When tetragonal Y4Ru3Zn (P4/mmm) is calculated with r2SCAN, the worst-axis resistivity scaling figure of merit ρ_0 × λ is 17.1 ×10⁻¹⁶ Ω m².
When tetragonal CrHfNbO6 (P42nm) is calculated with r2SCAN+U, the d_NN(Nb–O) is 1.97 angstrom, the d_NN(Cr–O) is 1.99 angstrom and the d_NN(Hf–O) is 2.05 angstrom.
When triclinic C16H12Br2CuN4 (P-1) is calculated with HSE06, the calculated E_g is 2.80 eV.
We ran SCAN+rVV10 on V_Ga⁰ (site 3 of 3) in orthorhombic ordered Ga0.75Al0.25P0.75As0.25 (Pmm2) (32-atom cell, from the pure elements) (remark: doubtful: it includes the strain energy of another functional's geometry) and found that its defect formation energy is 4.16 eV.
We ran CCSD(T) embedded in RPA+ on Fe_i migration in bixbyite In2O3 (q = +3, unpaired electrons: 5) (remark: this method missed its lab check) and found that its migration energy for three-dimensional diffusion is 1.22 eV.
We ran r2SCAN with HSE06 band edges on PtSi deposited on InAlP2(110) (remark: this method failed a lab check: a barrier's change between two contacts on one III–V crystal; this method failed a lab check: a barrier's change between two nitrides or other such compounds on Si or Ge) and found that its n-type Schottky barrier is 1.12 eV and its p-type Schottky barrier is 1.11 eV.
We ran HSEsol on orthorhombic Ta3Pd (Cmmm) and found that its lowest ω_opt(Γ) (< 0 if imaginary) is 58.55 cm-1.
We ran r2SCAN on orthorhombic YZr2Fe (Immm) and found that its electric field gradient V_zz at Fe is 0.91 ×10²¹ V/m² and its quadrupole asymmetry parameter for iron is 0.86.